DFT results

[vdW-DF2] ordered Ba0.5Sr0.5Al2S4 (C222): calculated band gap = 3.6 eV